TaNbN2 (Fmmm) was studied in HSE06 hybrid DFT (remark: doubtful: the cell and its end members may not have kept one structure), where its energy of mixing from NbN and TaN in the Pm-3m structure equals -14.68 meV/atom.